DFT results

We ran DFT-r2SCAN on W on Te's site in amorphous TeO2 (mean over sites, Fermi level at the valence band's top, against bcc W and trigonal Te) (remark: the same calculation in HSE06 failed its lab check; a learned potential made the glass) and found that its E_form for charge state +2 is -7.43 eV, its E_form for charge state +1 is -5.06 eV, its E_form for charge state 0 is -3.58 eV and its E_form for charge state -1 is -1.31 eV.
We ran DFT-r2SCAN on a selenium substitutional on silicon in non-crystalline silicon-oxygen (33.3 at.% Si and 66.7 at.% O) (mean over sites, Fermi level at the valence band's top, against trigonal Se and Si) (remark: the same calculation in HSE06 failed its lab check; a learned potential made the glass) and found that its E_form for charge state +2 is 7.98 eV, its E_form for charge state +1 is 7.76 eV, its E_form for charge state 0 is 8.34 eV and its E_form for charge state -1 is 12.94 eV.
We ran DFT-HSE06 on interstitial hydrogen in non-crystalline titanium-oxygen (33.3 at.% Ti and 66.7 at.% O) (mean over sites, Fermi level at the valence band's top, against H2 molecules) (remark: this method failed its lab check; a learned potential made the glass; the carrier often lies away from the defect) and found that its E_form for charge state 0 is -0.08 eV.